First-principles data

| compound | symmetry | functional | electronic permittivity | refractive index | birefringence | reflectance below the gap | electronic polarisability [Å³ per formula unit] |
|---|---|---|---|---|---|---|---|
| Mn<sub>2</sub>LaO<sub>5</sub> | #55 | HSE06 | 5.24 | 2.29 | 0.299 | 0.154 | 13.5 |